Simulation summary

formula & space group & case & method & result \\
\hline
MnCuAl2 & P4/mmm & double counting: fixed, kelvin: 600 & r2SCAN+DMFT at 600 K with a fixed double counting, paramagnetic & paramagnet's gap by DMFT 0.0 eV; largest instantaneous local moment along one axis by DMFT 2.74 μB \\
ThOI2 & R3m & two-dimensional (2D) nanosheet, 2L & rVV10 & cleavage energy 0.34 J/m2 \\
Nb2Cr2C3 & C2/m & - & PBEsol+DMFT at 600 K with a fixed double counting, paramagnetic & paramagnet's gap by DMFT 0.0 eV; mass enhancement by DMFT 1.31; electronic heat capacity coefficient γ by DMFT, per formula unit 12.7 mJ/(mol K²); instantaneous local moment by DMFT 1.94 μB; lasting local moment by DMFT 0.34 μB \\
Mg2FeAsO6 & R3 & - & r2SCAN+U & elastic constant (C11) 345 GPa; elastic constant (C12) 134 GPa; elastic constant (C13) 105 GPa; elastic constant (C33) 306 GPa; elastic constant (C44) 94.7 GPa; elastic constant (C14) 15.6 GPa \\
eta-Ti3NiAl2N & - & V_Ti⁰ center, Ti-rich chemical potentials & r2SCAN & unrelaxed formation energy 4.33 eV; change of net moment 0.0 μB \\
CaMg4Cu2 & P42/mnm & - & anisotropic Eliashberg theory in r2SCAN & superconducting temperature by anisotropic Eliashberg theory in r2SCAN, with any correction for spin-orbit coupling 0.0 K \\
HfTe & I41md & - & HSE06 & calculated band gap 0.00 eV \\
K2ZrTe3O12 & R-3m & - & r2SCAN & electron mass (in the ab plane) 0.52 m_e; electron mass (along c) 0.46 m_e \\